- C8H10Br2Cl4N6O2Pd (P-1): r2SCAN+rVV10 distance to the convex hull 129 meV atom⁻¹, E_coh 4.40 eV/atom, crystal density 2.41 g/cc
- Y3Si5 on BeTe(110): r2SCAN with HSE06 band edges (remark: this method failed a lab check: a barrier's change between two contacts on one III–V crystal; this method failed a lab check: a barrier's change between two nitrides or other such compounds on Si or Ge) electron Schottky barrier 1.86 eV, hole Schottky barrier 0.549 eV
- Se6 Sn5 (R-3m), in the unit cell of Sn5Te6: vdW-DF-cx D(E) averaged from about 0.4 eV below to about 0.4 eV above E_F 0.533 states/eV per atom
- B2 Os1 Yb1 (Pnma): DFT (r2SCAN) N_5d(E_F) of Yb in states/(eV·Yb atom) 0.098, N_4f(E_F) of Yb in states/(eV·Yb atom) 0.48, N_5d(E_F) of Os in states/(eV·Os atom) 0.18, N_2p(E_F) of B in states/(eV·B atom) 0.046
- half-Heusler ZrNiBi: DFT (r2SCAN) heat of formation -0.4 eV/atom
- Ta2Nb3Mo3 (Immm): DFT (r2SCAN) g(E_F) 0.74 per eV per atom
- Be1 Hf1 Si1 (P6_3/mmc): DFT (r2SCAN) Hf phonon band center 131 cm^-1, Be phonon band center 554 cm^-1, Si phonon band center 358 cm^-1
- Y3GaS6 (Cmc21): DFT (r2SCAN) high-frequency edge of the phonon DOS 386 cm^-1, frequency of the uppermost LO branch as q → 0 386 cm^-1, ⟨ω_ph⟩ 206 cm^-1, Debye temperature Θ_D based on the mean phonon frequency ⟨ω⟩ 394 K, largest phonon DOS gap 10 cm^-1, zero-point energy 38.2 meV atom⁻¹
- Cu1 Ir2 Ni1 (C2/m): DFT (r2SCAN) μ_Ni 0.83 μ_B, μ_Ir 0.33 μ_B, μ_Cu 0.06 μ_B
- In0.1875Al0.8125As/AlAs on In0.1875Al0.8125As(110): HSE06 + spin-orbit coupling conduction band offset E_c(second layer) − E_c(first layer) -0.119 eV, valence band offset E_v(first layer) − E_v(second layer) 0.079 eV, theoretical energy gap of the first layer 1.975 eV, theoretical energy gap of the second layer 1.935 eV
- Cs1 O6 Ta1 W1 (Imma): r2SCAN+rVV10 heat of formation -2.8 eV/atom
- Hf1 Ir2 La1 Sc1 (I-4m2): DFT (r2SCAN) real permittivity ε′ at 633 nm 2.0, imaginary permittivity ε″ at 633 nm 15